{"formula": "PtCo", "sg": "#166", "xc": "PBEsol+SOC", "calculated electronic band gap [eV]": 0.00, "experiment": "PtCo (phase not stated): band gap 0 eV (metallic, no gap)"}
{"formula": "SnLa₂CaO₆", "sg": "#148", "xc": "r²SCANh", "calculated electronic band gap [eV]": 5.75}
{"formula": "Cu₃(PO₄)₂·H₂O", "sg": "#15", "xc": "r²SCAN+U", "calculated electronic band gap [eV]": 2.09}
{"formula": "BaO", "sg": "#136", "xc": "LDA", "calculated electronic band gap [eV]": 1.40, "experiment": "BaO (rocksalt, Fm-3m): band gap 4.0 eV"}
{"formula": "Mo4IrPt3", "sg": "Amm2", "xc": "HSE", "calculated electronic band gap [eV]": 0.00}
{"formula": "RhAuS₂", "sg": "#13", "case": "lattice fixed to that of AuCoS₂", "xc": "HSE", "calculated electronic band gap [eV]": 0.46}
{"formula": "MgCu₂GeSe₄", "sg": "#121", "xc": "an optimally tuned hybrid with spin-orbit coupling", "calculated electronic band gap [eV]": 1.28}
{"formula": "Mo2C", "sg": "Pnnm", "case": "(010) surface, 10.4 Å film", "xc": "r²SCAN+D3(BJ)-ATM", "calculated electronic band gap [eV]": 0.00, "experiment": "bulk Mo2C (hexagonal, L'3 type, P63/mmc): band gap 0 eV (a metal, no gap)"}